Computed values

At the r2SCAN+rVV10 level, Pnma Ca2Sn(100) on I-42m Ag2BaGeS4(001) shows an ideal work of separation (W_sep) of 1.02 J/m², a shortest nearest-neighbour distance across the interface of 2.66 Å and a dipole potential step across the interface of -1.13 eV.
At the r2SCAN+rVV10 level, a rhombohedral Sb(0001)/tetragonal CuAl2(110) junction shows an ideal work of separation (W_sep) of 0.77 J/m², a shortest nearest-neighbour distance across the interface of 2.67 Å and a work function of Sb minus that of CuAl2 of -0.30 eV.
According to r2SCAN+rVV10, Fm-3m CaSe(100) on Pbam Bi2Al4O9(100) has an ideal work of separation (W_sep) of 0.165 J/m², a shortest nearest-neighbour distance across the interface of 3.32 Å and a dipole potential step across the interface of -0.237 eV.
According to r2SCAN+rVV10, an antifluorite Na2O(111)/hexagonal WSe2(0001) junction has an ideal work of separation (W_sep) of 0.32 J/m², a shortest nearest-neighbour distance across the interface of 3.06 Å and a dipole potential step across the interface of -1.04 eV.